{"formula": "trigonal Cr3NiSb4", "sg": "No. 164", "xc": "r2SCAN + spin-orbit coupling", "dimensionless magnetic hardness (κ)": 2.18, "upper bound on (BH)_max [kJ/m³]": 20, "spin magnetisation [T]": 0.32}